{"compound": "AsCoNi", "space_group": "F-43m", "method": "WC", "energy of formation [eV/atom]": -0.19}
{"compound": "klockmannite CuSe", "space_group": "P63/mmc", "method": "B3LYP", "energy of formation [eV/atom]": -0.23, "lab value": "formation enthalpy -39.5 kJ/mol (α, 298.15 K, direct synthesis calorimetry)"}
{"compound": "Sb2S0.312Se2.688", "space_group": "Pnma", "system": "configurationally random alloy", "method": "r2SCAN+rVV10", "energy of formation [eV/atom]": -0.29}
{"compound": "Ga2Br2Cl", "space_group": "P-1", "method": "r2SCAN+rVV10", "energy of formation [eV/atom]": -0.87}
{"compound": "Cu2FeCl6", "space_group": "Ima2", "method": "r2SCAN+U+rVV10", "energy of formation [eV/atom]": -0.82}
{"compound": "Au2CsLi", "space_group": "I-42d", "method": "r2SCAN meta-GGA", "energy of formation [eV/atom]": -0.23}
{"compound": "ClGaS", "space_group": "Pca21", "method": "r2SCAN+rVV10", "energy of formation [eV/atom]": -1.09}
{"compound": "NbMoS2Se2", "space_group": "Cm", "method": "TM", "remark": "doubtful: it includes the strain energy of another functional's geometry", "energy of formation [eV/atom]": -0.95}